{"compound": "lanthanum silicon aluminum oxynitride glass (La0.53Si0.37Al0.1O1.491N0.13)", "method": "a learned potential", "mass density ρ_m [g/cm^3]": 4.823, "atomic number density [atoms/nm³]": 67.736, "average cation coordination": 5.745}
{"compound": "B2Be3Si", "space_group": "I-42d", "method": "r²SCAN", "D_calc [g/cm^3]": 2.48, "energy relative to competing phases [meV atom⁻¹]": 4, "cohesion energy [eV per atom]": 4.80}
{"compound": "Bi3Ca2Sr3", "space_group": "P6_3/mcm", "method": "r2SCAN+rVV10", "D_calc [g/cm^3]": 5.71, "energy relative to competing phases [meV atom⁻¹]": 14, "cohesion energy [eV per atom]": 3.30, "N(E_F) [per eV per atom]": 0.03}
{"compound": "Ca2MnO6Ti", "space_group": "P2_1/c", "method": "r²SCAN", "D_calc [g/cm^3]": 4.34, "energy relative to competing phases [meV atom⁻¹]": -11, "cohesion energy [eV per atom]": 5.96}
{"compound": "LaO9Ta3", "space_group": "Pmmm", "method": "r²SCAN", "D_calc [g/cm^3]": 7.48, "energy relative to competing phases [meV atom⁻¹]": 9, "cohesion energy [eV per atom]": 7.41}
{"compound": "amorphous Ge43Si24Se33", "method": "r2SCAN+rVV10", "remark": "a learned potential made the glass", "material density [g/cm^3]": 4.32}
{"compound": "Au3La2Ni", "space_group": "Pmm2", "method": "r²SCAN", "remark": "elastically unstable", "D_calc [g/cm^3]": 11}
{"compound": "Cr2Mn3", "space_group": "I4/mmm", "method": "r2SCAN+rVV10", "D_calc [g/cm^3]": 6.74, "energy relative to competing phases [meV atom⁻¹]": 24, "cohesion energy [eV per atom]": 3.55, "N(E_F) [per eV per atom]": 0.43}
{"compound": "Br3F5Pt2", "space_group": "P2_1", "method": "rev-vdW-DF2", "D_calc [g/cm^3]": 6.51, "energy relative to competing phases [meV atom⁻¹]": 27}
{"compound": "Ti3Co", "space_group": "Cmcm", "method": "r²SCAN", "D_calc [g/cm^3]": 5.48}
{"compound": "HfNi4As2", "space_group": "P42/mnm", "method": "r²SCAN", "D_calc [g/cm^3]": 10.26, "energy relative to competing phases [meV atom⁻¹]": 12, "cohesion energy [eV per atom]": 4.89, "N(E_F) [per eV per atom]": 0.84}
{"compound": "La2Po2O7", "space_group": "Fd-3m", "method": "r²SCAN", "D_calc [g/cm^3]": 7.65, "energy relative to competing phases [meV atom⁻¹]": -24, "cohesion energy [eV per atom]": 5.23}